DFT results

| Crystal | Space group | Theory | Result |
|---|---|---|---|
| α-uranium disilicide | - | r2SCAN meta-GGA | resistivity–mean free path product along the worst axis 28.8 ×10⁻¹⁶ Ω m² |
| Mg3Au2Sn | P4/mmm | r2SCAN meta-GGA | resistivity–mean free path product along the worst axis 12.3 ×10⁻¹⁶ Ω m² |
| BaPd8P4 | I4/m | r2SCAN meta-GGA | resistivity–mean free path product along the worst axis 21.9 ×10⁻¹⁶ Ω m² |
| AgAuSb4 | P2_1/c | r2SCAN+rVV10 | resistivity–mean free path product along the worst axis 19.1 ×10⁻¹⁶ Ω m² |
| Ti4SnC2S | P-6m2 | r2SCAN meta-GGA | resistivity–mean free path product along the worst axis 30.6 ×10⁻¹⁶ Ω m² |
| CoSn4 | P3_121 | r2SCAN meta-GGA | resistivity–mean free path product along the worst axis 70.4 ×10⁻¹⁶ Ω m² |
| InGe6Se8 | R-3 | r2SCAN+rVV10 | resistivity–mean free path product along the worst axis 88.3 ×10⁻¹⁶ Ω m² |
| ScPd6Zn3 | P2_1/m | r2SCAN meta-GGA | resistivity–mean free path product along the worst axis 31.3 ×10⁻¹⁶ Ω m² |
| CaLaRhPt | Amm2 | r2SCAN meta-GGA | resistivity–mean free path product along the worst axis 144 ×10⁻¹⁶ Ω m² |
| La5NiZn2 | Pbam | r2SCAN meta-GGA | resistivity–mean free path product along the worst axis 53.7 ×10⁻¹⁶ Ω m² |
| Y6SbO12 | R-3 | r2SCAN meta-GGA | resistivity–mean free path product along the worst axis 170 ×10⁻¹⁶ Ω m²; charge-current spin polarization Pj -100 % |
| ScCo3Si2 | P6/mmm | r2SCAN meta-GGA | resistivity–mean free path product along the worst axis 32.1 ×10⁻¹⁶ Ω m² |
| Mg2Pt4In3 | Cmce | r2SCAN meta-GGA | resistivity–mean free path product along the worst axis 25.2 ×10⁻¹⁶ Ω m² |
| BaCaCuGe3 | Fmmm | r2SCAN meta-GGA | resistivity–mean free path product along the worst axis 176 ×10⁻¹⁶ Ω m² |
| ScZrMnNi3 | R3m | r2SCAN meta-GGA | resistivity–mean free path product along the worst axis 14.2 ×10⁻¹⁶ Ω m²; charge-current spin polarization Pj 17 % |
| LaMg8Al4 | I4/mmm | r2SCAN meta-GGA | resistivity–mean free path product along the worst axis 21.5 ×10⁻¹⁶ Ω m² |